First-principles data

Calculations on SrCa<sub>2</sub>Zn in Cmcm with r²SCAN yield a μ_Zn of 0.15 μB.